Computed values

With r²SCAN, we obtain for SrRu2C2 (space group Fddd) an interband part of Im ε(ω) at a photon energy of 3 eV of 16 and an interband part of Im ε(ω) at a photon energy of 5 eV of 7.9.
With r2SCAN+rVV10 with HSE06 band edges, we obtain for a Cl-site vacancy in GaTeCl (space group Pnnm) an ε(+/0) − Ev of 1.40 eV, an Ec − ε(+/0) of 1.62 eV, an ε(0/−) − Ev of 1.61 eV and an Ec − ε(0/−) of 1.42 eV.
With r²SCAN, we obtain for N substituting for As (site 4 of 4) in Ga7PAs4Sb2 (space group Imm2) (1 in 8) a calculated energy of the lowest unoccupied state relative to the highest occupied state of 0.192 eV.
With r2SCAN+U, we obtain for Ca3EuMn2O8 (space group P4mm) a europium site moment of -6.19 μB.
With HSE06, we obtain for RbHIBr (space group Pm) a calculated smallest valence-to-conduction band separation at the same k-point of 4.91 eV, a calculated band gap in the presence of spin-orbit coupling of 4.66 eV and a calculated lowest direct bandgap including spin-orbit interaction of 4.66 eV.
Calculations on Sn on the Sr site in Sr2SnS4 (space group Ama2) (4b lattice site, (x, y, z) = (0.25, 0.19, 0.46), growth limit where this defect forms most easily) with r2SCAN+rVV10 with HSE06 band edges (remark: further charges may be stable) yield a formation energy at the VBM for charge state +2 of -1.34 eV, a formation energy at the VBM for charge state +1 of -0.49 eV and a formation energy at the VBM for charge state 0 of 0.41 eV.
Calculations on Li3MoO4 (space group I-42m) with r²SCAN yield a volume per atom of 9.0 Å³ per atom.
With r2SCAN with HSE06 band edges, we obtain for Li on the Mg site in MgSc2Se4 spinel (growth conditions most conducive to defect formation) a formation energy at the VBM for charge state +1 of 1.11 eV, a formation energy at the VBM for charge state 0 of 1.01 eV and a formation energy at the VBM for charge state -1 of 1.07 eV.